Calculated properties

With GGA-PBE, we obtain for NbTaHf2C4 in P4/mmm a cell volume V (8 atoms) of 94.61 Å³.
Calculations on Hf3S3SeTe2 in P31m with HSE06+D3(BJ) yield a cell volume V of 217.5 Å³, a number of atoms in the cell of 9 and a volume per atom of 24.17 Å³.
With GGA-PBEsol, we obtain for Nb5Cu in P4/mmm a cell volume V (Z = 1) of 99.21 Å³.
Calculations on Hg4Zn2Se3Te3 in Cm with r²SCAN yield a cell volume V (Z = 2) of 723.7 Å³ and a volume per atom of 30.16 Å³.
Calculations on ZrSn2O4 in I4/mmm with r2SCAN+rVV10 yield a cell volume V of 200.1 Å³, a number of formula units Z of 2 and a volume per atom of 14.29 Å³.
Calculations on W4Ta2HfN7 in C2/m with r²SCAN yield a cell volume V (Z = 2) of 301.6 Å³.
Calculations on ordered Mg0.75Cd0.25Te in P-43m with r²SCAN yield a cell volume V (8 atoms) of 272.8 Å³ and a volume per atom of 34.10 Å³.
Calculations on GaIr2Ti in Fm-3m with GGA-PBEsol yield a cell volume V (16 atoms) of 227.4 Å³.